With r2SCAN, we obtain for tetragonal AlFeMn2C (P4/mmm) a cell volume of 59.70 Å³, a number of formula units Z of 1 and a volume per atom of 11.94 Å³.
Calculations on trigonal Mo3S5Te (P3m1) with vdW-DF3-opt1 yield a cell volume (9 atoms) of 167.2 Å³.
With r2SCANh, we obtain for monoclinic WSb2O6 (P2_1) a cell volume of 255.2 Å³, a number of formula units Z of 2 and a volume per atom of 14.18 Å³.
Calculations on tetragonal Tl2TeBr6 (P4/mnc) with LAK yield a cell volume of 627.8 Å³, a number of atoms in the cell of 18 and a volume per atom of 34.88 Å³.
Calculations on Hf4ZrSe10 (C2/m) with rVV10 yield a cell volume of 774.7 Å³ and a number of atoms in the cell of 30.
With r2SCAN, we obtain for hexagonal Al3Cu2NiHf3 (P-62m) a cell volume of 142.4 Å³ and a number of atoms in the cell of 9.
Calculations on zinc selenide with PBE+D3 yield a cell volume (8 atoms) of 181.5 Å³.
With PBEsol, we obtain for monoclinic Ni6PtRuSi8 (Pm) a cell volume (Z = 1) of 199.3 Å³ and a volume per atom of 12.46 Å³.